Calculated properties

InBi2Se4 in R-3m by r2SCAN+rVV10 => plasma frequency 2.84 eV, rms Fermi velocity 3.09 ×10⁵ m/s, resistivity times mean free path 20.4 ×10⁻¹⁶ Ω m², lowest plasma frequency 2.83 eV, highest plasma frequency 2.85 eV, resistivity times mean free path along best axis 19.4 ×10⁻¹⁶ Ω m²
La5BaP6 in C2/m by r2SCAN+rVV10 => plasma frequency 2.47 eV, rms Fermi velocity 3.13 ×10⁵ m/s, resistivity times mean free path 27.5 ×10⁻¹⁶ Ω m², lowest plasma frequency 2.36 eV, highest plasma frequency 2.57 eV, resistivity times mean free path along best axis 25.3 ×10⁻¹⁶ Ω m²
Y3As2P in Fddd by r²SCAN => plasma frequency 1.65 eV, rms Fermi velocity 5.75 ×10⁵ m/s, resistivity times mean free path 108 ×10⁻¹⁶ Ω m², lowest plasma frequency 1.61 eV, highest plasma frequency 1.73 eV, resistivity times mean free path along best axis 99.6 ×10⁻¹⁶ Ω m²
InAu6Pd12 in R-3 by r²SCAN => plasma frequency 3.45 eV, rms Fermi velocity 2.80 ×10⁵ m/s, resistivity times mean free path 16.4 ×10⁻¹⁶ Ω m², lowest plasma frequency 2.99 eV, highest plasma frequency 4.21 eV, resistivity times mean free path along best axis 11.3 ×10⁻¹⁶ Ω m²
Pd3YSi2 in C2/m by r²SCAN => plasma frequency 3.06 eV, rms Fermi velocity 3.78 ×10⁵ m/s, resistivity times mean free path 21.5 ×10⁻¹⁶ Ω m², lowest plasma frequency 2.61 eV, highest plasma frequency 3.45 eV, resistivity times mean free path along best axis 17.6 ×10⁻¹⁶ Ω m²
SnPd3Mg in C2/c by r²SCAN => plasma frequency 6.16 eV, rms Fermi velocity 8.79 ×10⁵ m/s, resistivity times mean free path 11.6 ×10⁻¹⁶ Ω m², lowest plasma frequency 4.70 eV, highest plasma frequency 7.06 eV, resistivity times mean free path along best axis 8.82 ×10⁻¹⁶ Ω m²
PtY6Sb2 in P-62m by r2SCAN+rVV10 => plasma frequency 2.18 eV, rms Fermi velocity 2.93 ×10⁵ m/s, resistivity times mean free path 32.9 ×10⁻¹⁶ Ω m², lowest plasma frequency 1.32 eV, highest plasma frequency 3.29 eV, resistivity times mean free path along best axis 15.6 ×10⁻¹⁶ Ω m²
GaCo2Hf2 in Immm by r²SCAN => plasma frequency 3.87 eV, rms Fermi velocity 3.98 ×10⁵ m/s, resistivity times mean free path 14.4 ×10⁻¹⁶ Ω m², lowest plasma frequency 2.77 eV, highest plasma frequency 4.60 eV, resistivity times mean free path along best axis 10.7 ×10⁻¹⁶ Ω m²
In4Pd2MgY in Amm2 by r²SCAN => plasma frequency 4.42 eV, rms Fermi velocity 6.74 ×10⁵ m/s, resistivity times mean free path 18.1 ×10⁻¹⁶ Ω m², lowest plasma frequency 3.70 eV, highest plasma frequency 4.97 eV, resistivity times mean free path along best axis 15.0 ×10⁻¹⁶ Ω m²
Ru5NbSc2Si2 in P4/mbm by r²SCAN => plasma frequency 2.65 eV, rms Fermi velocity 3.30 ×10⁵ m/s, resistivity times mean free path 24.9 ×10⁻¹⁶ Ω m², lowest plasma frequency 2.04 eV, highest plasma frequency 3.57 eV, resistivity times mean free path along best axis 14.3 ×10⁻¹⁶ Ω m²
Co2ScGe4 in Pnma by r²SCAN => plasma frequency 2.94 eV, rms Fermi velocity 4.29 ×10⁵ m/s, resistivity times mean free path 25.5 ×10⁻¹⁶ Ω m², lowest plasma frequency 1.04 eV, highest plasma frequency 4.37 eV, resistivity times mean free path along best axis 12.2 ×10⁻¹⁶ Ω m²
NbZrP in Pnma by r²SCAN => plasma frequency 3.23 eV, rms Fermi velocity 3.89 ×10⁵ m/s, resistivity times mean free path 19.8 ×10⁻¹⁶ Ω m², lowest plasma frequency 2.90 eV, highest plasma frequency 3.38 eV, resistivity times mean free path along best axis 17.9 ×10⁻¹⁶ Ω m²